Computed values

Calculations on Mg2Sn2PAs3 (space group C2) with LAK yield a unit cell volume of 444.2 Å³ and a number of formula units Z of 2.
Calculations on Ba2WTiO6 (space group Fm-3m, #225) with HISS yield a unit cell volume (Z = 4) of 509.5 Å³.
With MS2, we obtain for Ni3Sn4 (space group C2/m, #12) a cell volume V of 249.3 Å³ and a number of formula units Z of 2.
With GGA-PBEsol, we obtain for Fe8Co (space group I4/mmm) a volume of the unit cell of 196.7 Å³ and a number of formula units Z of 2.